Computed values

r2SCAN gives LaCu4 (space group I4/mmm) an imaginary part of the dielectric constant due to interband transitions at 0.5 eV of 54, an imaginary part of the dielectric constant due to interband transitions at 0.75 eV of 57, an imaginary part of the dielectric constant due to interband transitions at 1 eV of 39, an imaginary part of the dielectric constant due to interband transitions at 1.25 eV of 30, an imaginary part of the dielectric constant due to interband transitions at 1.5 eV of 17 and an imaginary part of the dielectric constant due to interband transitions at 2 eV of 15.

r²SCAN+rVV10 predicts that NiMnSe2 (space group P4/mmm) has an imaginary part of the dielectric constant due to interband transitions at 0.5 eV of 0.41, an imaginary part of the dielectric constant due to interband transitions at 0.75 eV of 5.1, an imaginary part of the dielectric constant due to interband transitions at 1 eV of 9.7, an imaginary part of the dielectric constant due to interband transitions at 1.25 eV of 8.7, an imaginary part of the dielectric constant due to interband transitions at 1.5 eV of 9.0 and an imaginary part of the dielectric constant due to interband transitions at 2 eV of 16.

r²SCAN+rVV10 predicts that Y8GeTe3S3 (space group R-3m) has an imaginary part of the dielectric constant due to interband transitions at 0.5 eV of 46, an imaginary part of the dielectric constant due to interband transitions at 0.75 eV of 21, an imaginary part of the dielectric constant due to interband transitions at 1 eV of 16, an imaginary part of the dielectric constant due to interband transitions at 1.25 eV of 12, an imaginary part of the dielectric constant due to interband transitions at 1.5 eV of 8.8 and an imaginary part of the dielectric constant due to interband transitions at 2 eV of 9.9.

r2SCAN gives LaGa2Al4 (space group Cmmm) an imaginary part of the dielectric constant due to interband transitions at 3 eV of 18 and an imaginary part of the dielectric constant due to interband transitions at 5 eV of 4.8.

r2SCAN predicts that Ta4RhPt3 (space group C2/m) has an imaginary part of the dielectric constant due to interband transitions at 0.5 eV of 19, an imaginary part of the dielectric constant due to interband transitions at 0.75 eV of 15, an imaginary part of the dielectric constant due to interband transitions at 1 eV of 20, an imaginary part of the dielectric constant due to interband transitions at 1.25 eV of 26, an imaginary part of the dielectric constant due to interband transitions at 1.5 eV of 27 and an imaginary part of the dielectric constant due to interband transitions at 2 eV of 33.

r2SCAN gives La2RuAg (space group Fm-3m) an imaginary part of the dielectric constant due to interband transitions at 0.5 eV of 19, an imaginary part of the dielectric constant due to interband transitions at 0.75 eV of 29, an imaginary part of the dielectric constant due to interband transitions at 1 eV of 48, an imaginary part of the dielectric constant due to interband transitions at 1.25 eV of 24, an imaginary part of the dielectric constant due to interband transitions at 1.5 eV of 21 and an imaginary part of the dielectric constant due to interband transitions at 2 eV of 21.

r2SCAN predicts that Y3AgGa2 (space group P-3m1) has an imaginary part of the dielectric constant due to interband transitions at 0.5 eV of 56, an imaginary part of the dielectric constant due to interband transitions at 0.75 eV of 23, an imaginary part of the dielectric constant due to interband transitions at 1 eV of 16, an imaginary part of the dielectric constant due to interband transitions at 1.25 eV of 21, an imaginary part of the dielectric constant due to interband transitions at 1.5 eV of 27 and an imaginary part of the dielectric constant due to interband transitions at 2 eV of 22.

r2SCAN predicts that WRe3Be8 (space group P3m1) has an imaginary part of the dielectric constant due to interband transitions at 3 eV of 20 and an imaginary part of the dielectric constant due to interband transitions at 5 eV of 13.

r2SCAN predicts that LaMg2In (space group P4/mmm) has an imaginary part of the dielectric constant due to interband transitions at 3 eV of 6.7 and an imaginary part of the dielectric constant due to interband transitions at 5 eV of 7.4.

r²SCAN+rVV10 gives IrTe5 (space group C2/m) an imaginary part of the dielectric constant due to interband transitions at 0.5 eV of 81, an imaginary part of the dielectric constant due to interband transitions at 0.75 eV of 44, an imaginary part of the dielectric constant due to interband transitions at 1 eV of 45, an imaginary part of the dielectric constant due to interband transitions at 1.25 eV of 35, an imaginary part of the dielectric constant due to interband transitions at 1.5 eV of 27 and an imaginary part of the dielectric constant due to interband transitions at 2 eV of 19.

r2SCAN gives ScZr3C2 (space group P-3m1) an imaginary part of the dielectric constant due to interband transitions at 3 eV of 12 and an imaginary part of the dielectric constant due to interband transitions at 5 eV of 8.8.

r2SCAN predicts that La3Al2Ge2 (space group C2/m) has an imaginary part of the dielectric constant due to interband transitions at 3 eV of 14 and an imaginary part of the dielectric constant due to interband transitions at 5 eV of 8.4.

r2SCAN gives ZnAl2 (space group Pnma) an imaginary part of the dielectric constant due to interband transitions at 3 eV of 8.8 and an imaginary part of the dielectric constant due to interband transitions at 5 eV of 1.4.

r2SCAN gives C15 TiFe2 (space group Fd-3m) an imaginary part of the dielectric constant due to interband transitions at 3 eV of 17 and an imaginary part of the dielectric constant due to interband transitions at 5 eV of 7.6.

r2SCAN gives V5Si2P (space group I4/mcm) an imaginary part of the dielectric constant due to interband transitions at 0.5 eV of 101, an imaginary part of the dielectric constant due to interband transitions at 0.75 eV of 44, an imaginary part of the dielectric constant due to interband transitions at 1 eV of 32, an imaginary part of the dielectric constant due to interband transitions at 1.25 eV of 25, an imaginary part of the dielectric constant due to interband transitions at 1.5 eV of 23 and an imaginary part of the dielectric constant due to interband transitions at 2 eV of 21.

r²SCAN+rVV10 gives Sc2Po3 (space group C2/m) an imaginary part of the dielectric constant due to interband transitions at 0.5 eV of 0.01, an imaginary part of the dielectric constant due to interband transitions at 0.75 eV of 0.12, an imaginary part of the dielectric constant due to interband transitions at 1 eV of 2.7, an imaginary part of the dielectric constant due to interband transitions at 1.25 eV of 5.9, an imaginary part of the dielectric constant due to interband transitions at 1.5 eV of 9.9 and an imaginary part of the dielectric constant due to interband transitions at 2 eV of 17.

r2SCAN gives ErAuAl (space group Pnma) an imaginary part of the dielectric constant due to interband transitions at 0.5 eV of 50, an imaginary part of the dielectric constant due to interband transitions at 0.75 eV of 36, an imaginary part of the dielectric constant due to interband transitions at 1 eV of 34, an imaginary part of the dielectric constant due to interband transitions at 1.25 eV of 29, an imaginary part of the dielectric constant due to interband transitions at 1.5 eV of 22 and an imaginary part of the dielectric constant due to interband transitions at 2 eV of 18.

r2SCAN gives ScZrMo2C3 (space group Cm) an imaginary part of the dielectric constant due to interband transitions at 0.5 eV of 38, an imaginary part of the dielectric constant due to interband transitions at 0.75 eV of 41, an imaginary part of the dielectric constant due to interband transitions at 1 eV of 26, an imaginary part of the dielectric constant due to interband transitions at 1.25 eV of 22, an imaginary part of the dielectric constant due to interband transitions at 1.5 eV of 22 and an imaginary part of the dielectric constant due to interband transitions at 2 eV of 21.

r2SCAN predicts that Ni3Zn2B (space group C2/m) has an imaginary part of the dielectric constant due to interband transitions at 0.5 eV of 72, an imaginary part of the dielectric constant due to interband transitions at 0.75 eV of 32, an imaginary part of the dielectric constant due to interband transitions at 1 eV of 24, an imaginary part of the dielectric constant due to interband transitions at 1.25 eV of 24, an imaginary part of the dielectric constant due to interband transitions at 1.5 eV of 21 and an imaginary part of the dielectric constant due to interband transitions at 2 eV of 14.

r2SCAN gives Cu2Ag3Au2 (space group Cmmm) an imaginary part of the dielectric constant due to interband transitions at 3 eV of 5.6 and an imaginary part of the dielectric constant due to interband transitions at 5 eV of 4.3.

r2SCAN predicts that LaNi2Sn (space group Pmma) has an imaginary part of the dielectric constant due to interband transitions at 0.5 eV of 83, an imaginary part of the dielectric constant due to interband transitions at 0.75 eV of 52, an imaginary part of the dielectric constant due to interband transitions at 1 eV of 35, an imaginary part of the dielectric constant due to interband transitions at 1.25 eV of 25, an imaginary part of the dielectric constant due to interband transitions at 1.5 eV of 19 and an imaginary part of the dielectric constant due to interband transitions at 2 eV of 16.

r²SCAN+rVV10 predicts that SrAuSbSe3 (space group P2_1/m) has an imaginary part of the dielectric constant due to interband transitions at 3 eV of 12 and an imaginary part of the dielectric constant due to interband transitions at 5 eV of 7.1.

r2SCAN predicts that Co2PdPt (space group Cmmm) has an imaginary part of the dielectric constant due to interband transitions at 3 eV of 13 and an imaginary part of the dielectric constant due to interband transitions at 5 eV of 5.9.

r2SCAN gives Zr4AgC3 (space group P6_3/mmc) an imaginary part of the dielectric constant due to interband transitions at 0.5 eV of 50, an imaginary part of the dielectric constant due to interband transitions at 0.75 eV of 37, an imaginary part of the dielectric constant due to interband transitions at 1 eV of 36, an imaginary part of the dielectric constant due to interband transitions at 1.25 eV of 31, an imaginary part of the dielectric constant due to interband transitions at 1.5 eV of 19 and an imaginary part of the dielectric constant due to interband transitions at 2 eV of 14.